Simulation summary

K₂TlHF₆ (#2) by r2SCAN -> unit cell volume 149.2 Å³, number of atoms in the cell 10
MnMgI₄ (#12) by r2SCAN+U+rVV10 -> unit cell volume 409.3 Å³, number of formula units Z 2
In₈SeS₃ (#8) by PET-MAD-S 1.6 (machine-learned potential) -> unit cell volume (24 atoms) 608.0 Å³
Rb3NbSe3Te (Cc) by r2SCAN -> unit cell volume 1225 Å³, number of atoms in the cell 32
BeCdGe2P4 (I-4) by r2SCAN -> unit cell volume (16 atoms) 318.1 Å³
WGd₆O₁₂ (#148) by r2SCAN -> unit cell volume (hexagonal axes, 57 atoms) 803.1 Å³
SnAlCo₂Fe₂NbZr (#115) by r2SCAN+rVV10 -> unit cell volume (Z = 1) 114.1 Å³
Co₃Sc₂Si₅ (#15) by r2SCAN -> unit cell volume (Z = 4) 542.0 Å³